First-principles data

Q: What does r2SCAN+U give for Li4Mn3Sn(PO4)4 in Pm?
A: The volume per atom is 11.4 Å^3/atom.

Q: What does r2SCAN give for Y2Rh3Si5 in C2/c?
A: The volume per atom is 16.3 Å^3/atom.